Within LDA, PbGe₂SSe₂ (space group Imm2) is found to have a unit cell volume of 271.1 Å³ and a number of atoms in the cell of 12.
potassium ditungstate (space group P2₁/c) was studied in r²SCAN, where its unit cell volume (Z = 2) equals 320.5 Å³.
Within r2SCANh, Ca2PbSn(SO4)6 (space group R3) is found to have a unit cell volume (hexagonal axes) of 1514 Å³ and a number of atoms in the cell of 102.
CaNiSi (space group P2₁/c) was studied in r²SCAN, where its unit cell volume equals 222.5 Å³, its number of atoms in the cell equals 12 and its volume per atom equals 18.54 Å³.
Within LDA, potassium hexafluorobismuthate (space group P4₂/mcm) (remark: doubtful: it relaxed to a cell whose proportions differ from the given one's by over 8%) is found to have a unit cell volume (Z = 2) of 254.2 Å³.
Within LAK, Sr₂BiTaO₆ (space group R3̄) is found to have a unit cell volume (hexagonal axes) of 457.3 Å³ and a number of formula units Z of 3.
Na2Zn(N3)4 (space group C2/m) was studied in r²SCAN, where its unit cell volume equals 430.2 Å³, its number of atoms in the cell equals 30 and its volume per atom equals 14.34 Å³.
MoReS₂Te₂ (space group Cm) was studied in PBE+D3(BJ), where its unit cell volume equals 238.1 Å³ and its number of atoms in the cell equals 12.
PbLuCuSe₃ (space group Cmcm) was studied in rev-vdW-DF2, where its unit cell volume equals 559.9 Å³, its number of atoms in the cell equals 24 and its volume per atom equals 23.33 Å³.
CdZn₅S₆ (space group P3m1) was studied in GGA-PBE, where its unit cell volume (Z = 1) equals 253.1 Å³.
Within r²SCAN, Ni₂RhIn₃ (space group Cmmm) is found to have a unit cell volume of 215.5 Å³, a number of atoms in the cell of 12 and a volume per atom of 17.96 Å³.
Within GGA-PBE, LaFePtGa₂ (space group I4̄m2) is found to have a unit cell volume of 192.5 Å³ and a number of atoms in the cell of 10.
Within r2SCAN+rVV10, Sr₆Yb₂As₂Te₅ (space group R3̄m) is found to have a unit cell volume (hexagonal axes, 45 atoms) of 1553 Å³ and a volume per atom of 34.51 Å³.
V₆NiPt (space group Pm3̄) was studied in r²SCAN, where its unit cell volume (Z = 1) equals 105.3 Å³.
MgMnCo₂C (space group P4/mmm) was studied in r²SCAN, where its unit cell volume (Z = 1) equals 58.40 Å³.
Within PET-OMat-S (machine-learned potential), Mg₃HgAu₂ (space group P4/mmm) is found to have a unit cell volume of 114.7 Å³ and a number of formula units Z of 1.